First-principles data

We ran r²SCAN + SOC on Mg(OH)Cl (P6₃mc, #186) and found that its r2SCAN gap with the coupling is 5.19 eV.
When Fr₂SiF₆ (Fm3̄m, #225) is calculated with r²SCAN + SOC, the r2SCAN gap with the coupling is 7.43 eV.
We ran r²SCAN + SOC on Rb₃PbCl₅ (Pnma, #62) and found that its r2SCAN gap with the coupling is 4.08 eV.
We ran r²SCAN + SOC on NaYRuH6 (F-43m) and found that its r2SCAN gap with the coupling is 2.85 eV.
When SrTh(PO4)2 (C2) is calculated with r²SCAN + SOC, the r2SCAN gap with the coupling is 5.32 eV.
When CaLaCoO₄ (I4mm, #107) is calculated with r²SCAN + SOC, the r2SCAN gap with the coupling is 0.40 eV.
We ran r²SCAN + SOC on FrYS₂ (P6₃/mmc, #194) and found that its r2SCAN gap with the coupling is 2.43 eV.
When Li₂Nb₄O₁₁ (C2/c, #15) is calculated with r²SCAN + SOC, the r2SCAN gap with the coupling is 3.12 eV.
We ran r²SCAN + SOC on C10H17BN4O5 (P21) and found that its r2SCAN gap with the coupling is 3.77 eV.
We ran r²SCAN + SOC on Hf₂N₂Te (Immm, #71) and found that its r2SCAN gap with the coupling is 1.12 eV.
When Na₃LiTeO₅ (P1̄, #2) is calculated with r²SCAN + SOC, the r2SCAN gap with the coupling is 3.18 eV.
We ran r²SCAN + SOC on BaAu₂O₄ (I4₁/a, #88) and found that its r2SCAN gap with the coupling is 1.75 eV.
When CrTh₃N₆ (Cmc2₁, #36) is calculated with r²SCAN + SOC, the r2SCAN gap with the coupling is 1.77 eV.
When InIBr4 (C2/c) is calculated with r²SCAN + SOC, the r2SCAN gap with the coupling is 2.13 eV.
We ran r²SCAN + SOC on SrCaTi₂O₆ (Cmcm, #63) and found that its r2SCAN gap with the coupling is 2.48 eV.
When C18H18N4O6 (P1) is calculated with r²SCAN + SOC, the r2SCAN gap with the coupling is 1.74 eV.